Calculated properties

Task: estimate the r2SCAN+D4 result for InSbO3 [Pna21].
Answer: computed band gap 2.7 eV